Formula, Symmetry, Functional, Result
monoclinic Ru4Si5O20, "C2, No. 5", r2SCAN+rVV10, net magnetic moment 0.00 μB/formula unit
orthorhombic WCrFe, "Imma, No. 74", r²SCAN, magnetic moment 0.00 μB/formula unit